C12H12N2Te2 (space group P-1) (at 4 GPa) was studied in r2SCAN+D3(BJ), where its longest distance from N to its first shell of neighbours equals 1.335 Å and its change in volume equals -16.96 %.